Simulation summary

| Crystal | Space group | Theory | Remark | Formation energy [eV per atom] |
|---|---|---|---|---|
| Cs2CuRhI6 | Fm-3m, cubic | DFT (r2SCAN) | - | -0.81 |
| Y3Mg2Tl | P-3m1 | LAK | doubtful: it includes the strain energy of another functional's geometry | -0.20 |
| Zr6RuRhCu | I4cm, tetragonal | DFT (r2SCAN) | - | -0.37 |
| ordered Mg0.5Hg0.5Se | P3m1, trigonal | DFT (r2SCAN) | - | -0.84 |
| magnesium chlorite | C2/m, monoclinic | r2SCAN+rVV10 | - | -0.75 |
| RbNaSeO3 | P63mc, hexagonal | r2SCAN+rVV10 | - | -1.60 |
| Li2MgB2 | R-3m, rhombohedral | r2SCAN+rVV10 | - | -0.13 |
| BaUMoO7 | Cmcm, orthorhombic | r2SCAN+rVV10 | - | -2.90 |
| AgCoF3 | C2/c | r2SCAN+U | - | -1.89 |
| LuMgPd2 | P4/mmm, tetragonal | DFT (r2SCAN) | - | -0.83 |
| Li2FeO3 | Immm, orthorhombic | r2SCAN+U | - | -1.82 |
| Mg10Ni5O16 | I4/mmm, tetragonal | r2SCAN+U | - | -2.34 |
| Ca9Al | Cmcm, orthorhombic | DFT (PBE) | - | -0.03 |
| layered LiVO2 | R-3m | r2SCAN+U | - | -2.48 |
| Ti2RhSb3 | P-4m2 | DFT (r2SCAN) | - | -0.41 |
| KAlTe2 | I-42d, tetragonal | r2SCAN+rVV10 | - | -0.90 |